Computed values

When monoclinic SrTiO3 [P2_1/m, no. 11] is calculated with r²SCAN, the position of the strongest infrared absorption band is 691 cm⁻¹, the IR intensity of the most intense mode is 790 km/mol, the total intensity of the IR-active modes is 4320 km/mol and the highest polar LO phonon frequency is 904 cm⁻¹.
When tetragonal K3Mn2F7 [I4/mmm, no. 139] is calculated with r2SCAN+U and HSE06, the position of the strongest infrared absorption band is 425 cm⁻¹, the IR intensity of the most intense mode is 769 km/mol, the total intensity of the IR-active modes is 2437 km/mol and the highest polar LO phonon frequency is 496 cm⁻¹.
When γ-BaP2O6 is calculated with r²SCAN, the position of the strongest infrared absorption band is 1023 cm⁻¹, the IR intensity of the most intense mode is 895 km/mol, the total intensity of the IR-active modes is 6195 km/mol and the highest polar LO phonon frequency is 1311 cm⁻¹.
When monoclinic C10H8O6Zn [C2/c, no. 15] is calculated with r2SCAN+rVV10 and r2SCAN, the position of the strongest infrared absorption band is 1569 cm⁻¹, the IR intensity of the most intense mode is 1804 km/mol, the total intensity of the IR-active modes is 8092 km/mol and the highest polar LO phonon frequency is 3208 cm⁻¹.
When RbVCl3 [P63/mmc] is calculated with r2SCAN+U+rVV10 and HSE06, the position of the strongest infrared absorption band is 258 cm⁻¹, the IR intensity of the most intense mode is 176 km/mol, the total intensity of the IR-active modes is 453 km/mol and the highest polar LO phonon frequency is 331 cm⁻¹.
When orthorhombic SrCa3Sn2 [Pmc2_1, no. 26] is calculated with r²SCAN, the position of the strongest infrared absorption band is 111 cm⁻¹, the IR intensity of the most intense mode is 358 km/mol, the total intensity of the IR-active modes is 1690 km/mol and the highest polar LO phonon frequency is 207 cm⁻¹.
We ran r2SCAN+rVV10 and r2SCAN on orthorhombic Cs2CuNbSe4 [Fddd, no. 70] and found that its position of the strongest infrared absorption band is 321 cm⁻¹, its IR intensity of the most intense mode is 304 km/mol, its total intensity of the IR-active modes is 638 km/mol and its highest polar LO phonon frequency is 337 cm⁻¹.
When orthorhombic HgP2 [Pna2_1, no. 33] is calculated with r²SCAN, the position of the strongest infrared absorption band is 148 cm⁻¹, the IR intensity of the most intense mode is 82.2 km/mol, the total intensity of the IR-active modes is 339 km/mol and the highest polar LO phonon frequency is 464 cm⁻¹.
When rhombohedral MgNiO2 [R-3m, no. 166] is calculated with r2SCAN+U and HSE06, the position of the strongest infrared absorption band is 405 cm⁻¹, the IR intensity of the most intense mode is 1498 km/mol, the total intensity of the IR-active modes is 2307 km/mol and the highest polar LO phonon frequency is 674 cm⁻¹.
We ran r²SCAN on YSc2N3 [P-3m1] and found that its position of the strongest infrared absorption band is 254 cm⁻¹, its IR intensity of the most intense mode is 9286 km/mol, its total intensity of the IR-active modes is 14010 km/mol and its highest polar LO phonon frequency is 625 cm⁻¹.
When KBO2 [R-3c] is calculated with r²SCAN, the position of the strongest infrared absorption band is 1427 cm⁻¹, the IR intensity of the most intense mode is 1061 km/mol, the total intensity of the IR-active modes is 2362 km/mol and the highest polar LO phonon frequency is 1513 cm⁻¹.
We ran r2SCAN+rVV10 and r2SCAN on monoclinic HgC4N2H4Br2 [C2/m, no. 12] and found that its position of the strongest infrared absorption band is 1436 cm⁻¹, its IR intensity of the most intense mode is 315 km/mol, its total intensity of the IR-active modes is 1125 km/mol and its highest polar LO phonon frequency is 3178 cm⁻¹.
When Ag2CuFeO4 [P2/m] is calculated with r2SCAN+U and HSE06, the position of the strongest infrared absorption band is 387 cm⁻¹, the IR intensity of the most intense mode is 1590 km/mol, the total intensity of the IR-active modes is 4278 km/mol and the highest polar LO phonon frequency is 594 cm⁻¹.
When hexagonal MoS2 [P-6m2, no. 187] is calculated with r2SCAN+rVV10 and r2SCAN, the position of the strongest infrared absorption band is 385 cm⁻¹, the IR intensity of the most intense mode is 37.9 km/mol, the total intensity of the IR-active modes is 39.7 km/mol and the highest polar LO phonon frequency is 472 cm⁻¹.
We ran r²SCAN on monoclinic KNaV2O6 [C2/c, no. 15] and found that its position of the strongest infrared absorption band is 665 cm⁻¹, its IR intensity of the most intense mode is 3276 km/mol, its total intensity of the IR-active modes is 6793 km/mol and its highest polar LO phonon frequency is 1018 cm⁻¹.
When orthorhombic Sr4Mn3O10 [Cmce, no. 64] is calculated with r2SCAN+U and HSE06, the position of the strongest infrared absorption band is 375 cm⁻¹, the IR intensity of the most intense mode is 2047 km/mol, the total intensity of the IR-active modes is 15375 km/mol and the highest polar LO phonon frequency is 848 cm⁻¹.
When monoclinic Cr(BF4)F [C2/c, no. 15] is calculated with r2SCAN+U and HSE06, the position of the strongest infrared absorption band is 1111 cm⁻¹, the IR intensity of the most intense mode is 780 km/mol, the total intensity of the IR-active modes is 2777 km/mol and the highest polar LO phonon frequency is 1210 cm⁻¹.
We ran r²SCAN on chalcopyrite ZnSiAs2 [I-42d, no. 122] and found that its position of the strongest infrared absorption band is 396 cm⁻¹, its IR intensity of the most intense mode is 368 km/mol, its total intensity of the IR-active modes is 771 km/mol and its highest polar LO phonon frequency is 408 cm⁻¹.
When tetragonal HfTi2Ni4Sb4 [I-42m, no. 121] is calculated with r²SCAN, the position of the strongest infrared absorption band is 259 cm⁻¹, the IR intensity of the most intense mode is 1119 km/mol, the total intensity of the IR-active modes is 3359 km/mol and the highest polar LO phonon frequency is 288 cm⁻¹.
When monoclinic IO2 [P2_1/c, no. 14] is calculated with r2SCAN+rVV10 and r2SCAN, the position of the strongest infrared absorption band is 557 cm⁻¹, the IR intensity of the most intense mode is 370 km/mol, the total intensity of the IR-active modes is 2393 km/mol and the highest polar LO phonon frequency is 828 cm⁻¹.
We ran r2SCAN+U and HSE06 on monoclinic CdMoO2(PO4) [P2_1/c, no. 14] and found that its position of the strongest infrared absorption band is 928 cm⁻¹, its IR intensity of the most intense mode is 1234 km/mol, its total intensity of the IR-active modes is 8171 km/mol and its highest polar LO phonon frequency is 1180 cm⁻¹.
We ran r2SCAN+U and HSE06 on monoclinic MnCrSbF6 [C2/c, no. 15] and found that its position of the strongest infrared absorption band is 352 cm⁻¹, its IR intensity of the most intense mode is 600 km/mol, its total intensity of the IR-active modes is 2936 km/mol and its highest polar LO phonon frequency is 551 cm⁻¹.
We ran r²SCAN on trigonal YGaTeO6 [P-31c, no. 163] and found that its position of the strongest infrared absorption band is 504 cm⁻¹, its IR intensity of the most intense mode is 1728 km/mol, its total intensity of the IR-active modes is 6667 km/mol and its highest polar LO phonon frequency is 752 cm⁻¹.
We ran r²SCAN on rhombohedral Ti(SO4)2 [R3, no. 146] and found that its position of the strongest infrared absorption band is 914 cm⁻¹, its IR intensity of the most intense mode is 4383 km/mol, its total intensity of the IR-active modes is 16741 km/mol and its highest polar LO phonon frequency is 1387 cm⁻¹.
We ran r2SCAN+rVV10 and r2SCAN on cubic In7AlAs8 [F-43m, no. 216] and found that its position of the strongest infrared absorption band is 219 cm⁻¹, its IR intensity of the most intense mode is 1312 km/mol, its total intensity of the IR-active modes is 3652 km/mol and its highest polar LO phonon frequency is 327 cm⁻¹.
When NaEu(C2O4)(SO3)·3H2O [P-1] is calculated with PBEsol+U, the position of the strongest infrared absorption band is 3067 cm⁻¹, the IR intensity of the most intense mode is 2268 km/mol, the total intensity of the IR-active modes is 17294 km/mol and the highest polar LO phonon frequency is 3544 cm⁻¹.
When monoclinic Zn2MoO4(TeO3) [P2_1, no. 4] is calculated with r²SCAN, the position of the strongest infrared absorption band is 674 cm⁻¹, the IR intensity of the most intense mode is 1297 km/mol, the total intensity of the IR-active modes is 7471 km/mol and the highest polar LO phonon frequency is 942 cm⁻¹.
We ran r2SCAN+U and HSE06 on monoclinic MnSiO3 [P2_1/c, no. 14] and found that its position of the strongest infrared absorption band is 916 cm⁻¹, its IR intensity of the most intense mode is 602 km/mol, its total intensity of the IR-active modes is 3596 km/mol and its highest polar LO phonon frequency is 1105 cm⁻¹.
We ran r²SCAN on TlAlSiO4 [Pnma] and found that its position of the strongest infrared absorption band is 908 cm⁻¹, its IR intensity of the most intense mode is 926 km/mol, its total intensity of the IR-active modes is 4929 km/mol and its highest polar LO phonon frequency is 1196 cm⁻¹.
We ran r²SCAN on monoclinic La2Bi4O9 [C2, no. 5] and found that its position of the strongest infrared absorption band is 269 cm⁻¹, its IR intensity of the most intense mode is 3252 km/mol, its total intensity of the IR-active modes is 14939 km/mol and its highest polar LO phonon frequency is 601 cm⁻¹.
We ran r2SCAN+rVV10 and r2SCAN on monoclinic SnHPO4 [P2_1/c, no. 14] and found that its position of the strongest infrared absorption band is 2833 cm⁻¹, its IR intensity of the most intense mode is 4072 km/mol, its total intensity of the IR-active modes is 9587 km/mol and its highest polar LO phonon frequency is 2967 cm⁻¹.
We ran r²SCAN on tetragonal K2Na4Be2O5 [P4_2/mnm, no. 136] and found that its position of the strongest infrared absorption band is 926 cm⁻¹, its IR intensity of the most intense mode is 1411 km/mol, its total intensity of the IR-active modes is 5195 km/mol and its highest polar LO phonon frequency is 1012 cm⁻¹.